Calculated properties

According to PBEsol with the coupling to phonons, TiP (P63/mmc) has a Sommerfeld coefficient of 4.96 mJ/(mol K²).